DFT-r2SCAN predicts that C40 NbSi2 (P6222) has a r²SCAN adhesion energy per unit area on aluminum (111) of 2.78 J m-2, a specific interfacial energy in contact with aluminum (111) using the r2SCAN functional of 0.56 J m-2 and a wetting ratio with the aluminum (111) surface calculated using the r²SCAN meta-GGA of 1.47.